First-principles data

r²SCAN+D3 predicts that orthorhombic bismuth oxyiodate (BiO(IO3)) [No. 29] has a unit-cell volume (24 atoms) of 355.2 Å³.
DFT-r2SCAN gives tetragonal germanium disulfide (GeS2) [No. 122] a cell volume of 290.5 Å³ and a number of atoms in the cell of 12.
GFN1-xTB (tight binding) gives cubic B4As3N [No. 215] a unit cell volume of 90.10 Å³ and a number of formula units Z of 1.
r²SCAN+rVV10 gives CeSnPN [R-3m] a unit cell volume (hexagonal axes, Z = 6) of 506.2 Å³.
DFT-PBE predicts that tetragonal Li2Be2SiS [No. 99] has a cell volume V (6 atoms) of 81.73 Å³.
rev-vdW-DF2 gives triclinic AuGaCl4 [No. 2] a conventional cell volume of 334.8 Å³, a number of formula units Z of 2 and a volume per atom of 27.90 Å³.
DFT-r2SCAN gives rhombohedral Li3Y7Ge2S8 [No. 160] a cell volume (hexagonal axes) of 1370 Å³ and a number of atoms in the cell of 60.
DFT-r2SCAN gives cubic Cs2KAlH6 [No. 225] a unit cell volume of 691.2 Å³ and a number of atoms in the cell of 40.
EAM (force field) predicts that orthorhombic NiCu2 [No. 71] has a unit cell volume of 69.15 Å³ and a number of formula units Z of 2.
DFT-r2SCAN gives monoclinic Na4CdZnSi4O12 [No. 5] a unit cell volume (44 atoms) of 581.2 Å³.
GFN1-xTB (tight binding) predicts that rhombohedral TiSi4C5 [No. 160] has a unit cell volume (hexagonal axes) of 339.1 Å³, a number of atoms in the cell of 30 and a volume per atom of 11.30 Å³.
DFT-r2SCAN predicts that tetragonal Lu12Ni2Tl3 [No. 139] has a cell volume V of 862.6 Å³ and a number of formula units Z of 2.